According to r²SCAN, HoLiSe₂ in No. 166 has an rms vibrational amplitude of lithium along a single axis at T = 298 K of 0.199 Å, an rms vibrational amplitude of holmium along a single axis at T = 298 K of 0.093 Å and an rms vibrational amplitude of selenium along a single axis at T = 298 K of 0.093 Å.